| Formula | Symmetry | Functional | Unit cell volume [Å³] | Number of formula units Z | Volume per atom [Å³] |
|---|---|---|---|---|---|
| Al<sub>4</sub>GaAs<sub>5</sub> | No. 8 | LDA | 447.4 | 2 | 22.37 |